Computed values

Crystal  Symmetry  Method  Result
Ta4Cu  Fmmm  HSE06  unit cell volume (20 atoms) 339.9 Å³
InTiN2  P3  r2SCAN  unit cell volume (Z = 19) 951.5 Å³; volume per atom 12.52 Å³
Sn3GeTe4  Pm-3m  revPBE0  unit cell volume 248.3 Å³; number of formula units Z 1; volume per atom 31.03 Å³
VIr  Cmcm  r2SCAN+SOC  unit cell volume 218.6 Å³; number of formula units Z 8
Pt5ZnGa2  Cmmm  r2SCAN  unit cell volume (Z = 2) 235.0 Å³
Cu12OsO4(PO4)3  Cm  r2SCANh  unit cell volume 743.7 Å³; number of atoms in the cell 64
L11 AuCu  -  PET-OMAD-S (machine-learned potential)  unit cell volume (hexagonal axes) 86.94 Å³; number of formula units Z 3
LiBH4  Pnma  rev-vdW-DF2  unit cell volume (24 atoms) 201.4 Å³; volume per atom 8.390 Å³
hexagonal close-packed Mo  -  r2SCAN  unit cell volume (2 atoms) 32.05 Å³
Cs2TlInF6  Fm-3m  HSE06  unit cell volume 873.2 Å³; number of formula units Z 4; volume per atom 21.83 Å³
PbV2O6  C2/m  r2SCAN+U  unit cell volume (Z = 2) 275.0 Å³; volume per atom 15.28 Å³
RbKSe  P4/nmm  PET-OMat-S (machine-learned potential)  unit cell volume 232.3 Å³; number of atoms in the cell 6; volume per atom 38.71 Å³
AgInTe2  I-42d  PBEsol  unit cell volume (16 atoms) 528.0 Å³; volume per atom 33.00 Å³
K2Pb2Ti2O7  P-3  r2SCAN  unit cell volume 244.7 Å³; number of atoms in the cell 13
BaI2  P4/nmm  HSE06  unit cell volume (Z = 2) 268.9 Å³
VW2Pd12  I4/m  r2SCAN  unit cell volume (30 atoms) 442.4 Å³
Cd3S2Se  Imm2  vdW-DF3-opt1  unit cell volume (12 atoms) 310.8 Å³; volume per atom 25.90 Å³
FeTi2Si2  P4/mbm  r2SCAN  unit cell volume (Z = 2) 140.1 Å³
AlNb7V7AsO32  P1  r2SCAN+U  unit cell volume (48 atoms) 505.9 Å³
LiHg2InS4  Pmn2_1  r2SCAN  unit cell volume (16 atoms) 390.3 Å³
Li2NbBiO6  R-3  PBE  unit cell volume (hexagonal axes) 347.2 Å³; number of formula units Z 3; volume per atom 11.57 Å³
nadorite (PbSbO2Cl)  -  MS0  unit cell volume 381.5 Å³; number of atoms in the cell 20
InAl2P2Sb  I-4m2  PET-OMat-S (machine-learned potential)  unit cell volume 306.7 Å³; number of formula units Z 2; volume per atom 25.56 Å³
Y5Ga4  C2/m  MACE-MPA-0 (machine-learned potential)  unit cell volume 448.8 Å³; number of atoms in the cell 18